- WMoSe4 [P-3m1]: PBE+D3(BJ) unit cell volume 237.6 Å³, number of atoms in the cell 12